{"formula": "C49 titanium disilicide", "xc": "PBEsol", "conventional cell volume [Å³]": 166.8, "number of formula units Z": 4, "volume per atom [Å³]": 13.90}
{"formula": "spinel CdCr2O4", "sg": "Fd-3m", "xc": "SCAN", "unit cell volume [Å³]": 634.5, "number of atoms in the cell": 56, "volume per atom [Å³]": 11.33}
{"formula": "orthorhombic SrMnO2", "sg": "Pnma", "xc": "r²SCAN+U", "conventional cell volume [Å³]": 221.4, "number of formula units Z": 4}
{"formula": "bixbyite scandium sesquioxide", "xc": "r2SCAN", "cell volume [Å³]": 950.4, "number of formula units Z": 16}
{"formula": "Cu2SbPS6", "sg": "Cm", "xc": "MACE-MPA-0 (machine-learned potential)", "unit-cell volume [Å³]": 492.7, "number of atoms in the cell": 20}
{"formula": "hexagonal Co2PI", "sg": "P-6m2", "xc": "revPBE", "cell volume V (4 atoms) [Å³]": 65.36}
{"formula": "tetragonal SrTiO3", "sg": "I4/mcm", "xc": "LDA", "unit cell volume [Å³]": 229.8, "number of formula units Z": 4, "volume per atom [Å³]": 11.49}
{"formula": "orthorhombic CoCu4In7", "sg": "Cmm2", "xc": "PBEsol", "unit cell volume (24 atoms) [Å³]": 435.2}